{"compound": "Cd3BeTe4", "space_group": "#121", "system": "lithium dopant on a cadmium site (LiCd), crystallographic site 2a located at 0, 0, 0", "method": "DFT-HSE06", "(-/0) defect level above the top of the valence band [eV]": 0.06, "(-/0) defect level below the bottom of the conduction band [eV]": 2.01}
{"compound": "NdCuAl3", "space_group": "#107", "method": "DFT-r2SCAN", "heat of formation [eV/atom]": -0.52}
{"compound": "Mg2CdO2(SO4)", "space_group": "#2", "method": "DFT-r2SCAN", "average electron effective mass [m_0]": 0.49}
{"compound": "Ti3Ir2PdZnIn2", "space_group": "#38", "method": "DFT-PBEsol", "D(E) averaged from about 0.4 eV below to about 0.4 eV above E_F [states/eV per atom]": 0.640}
{"compound": "CuHg2GaSe4", "space_group": "#8", "method": "DFT (LDA)", "remark": "doubtful: it includes the strain energy of another functional's geometry", "heat of formation [eV/atom]": -0.24}
{"compound": "CaNbO2N", "space_group": "Pmc21", "method": "DFT-r2SCAN", "electron DOS mass m_de [m_0]": 2.5, "effective density of states in the conduction band at 300 K [per cm³]": 1e+20, "energy separation to the next conduction band [eV]": 0.09, "hole effective mass m_p* [m_0]": 1.1, "m*_DOS,h [m_0]": 2.7, "VB effective density of states at 300 K [per cm³]": 1.1e+20}
{"compound": "InAlN2", "space_group": "#156", "system": "+0.75% uniaxial strain parallel to [0001]", "method": "DFT-r2SCAN", "unit cell dimension a [Å]": 3.310, "length of lattice vector c [Å]": 10.95, "ρ [g cm⁻³]": 5.427, "⟨d_NN⟩ [Å]": 1.974, "shortest center-to-vertex distance in the In coordination polyhedron [Å]": 2.097, "maximum first-shell bond length around indium [Å]": 2.202}
{"compound": "Co(0001) on top of ZrSiO4(100)", "method": "r²SCAN+rVV10", "remark": "this method failed a lab check: a work of adhesion's change between two substrates", "interface separation energy [J m-2]": 1.03, "work of adhesion (capped at twice the metal surface energy) [J m-2]": 1.03, "Young's contact angle [degrees]": 127}
{"compound": "AcSnF7", "space_group": "P21", "system": "119Sn Mössbauer spectrum", "method": "DFT-r2SCAN", "Sn isomer shift relative to CaSnO3 or SnO2 [mm/s]": -0.36, "Sn Mössbauer ΔE_Q [mm/s]": -0.09, "principal EFG component V_zz at the Sn site [×10²¹ V/m²]": 1.08, "asymmetry parameter η of the Sn EFG tensor": 0.59}
{"compound": "Mg4RhIrSn2", "space_group": "P-6m2", "method": "DFT-r2SCAN", "heat of formation [eV/atom]": -0.47}
{"compound": "Cs5KSbAs", "space_group": "#187", "system": "superlattice, 1/1 stacking", "method": "DFT (LDA)", "remark": "doubtful: it includes the strain energy of another functional's geometry", "heat of formation [eV/atom]": -0.47}
{"compound": "HfZr3O8", "space_group": "#2", "method": "DFT-r2SCAN", "ρ [g cm⁻³]": 6.84, "energy relative to competing phases [meV/atom]": 0, "cohesive energy per atom [eV/atom]": 7.60}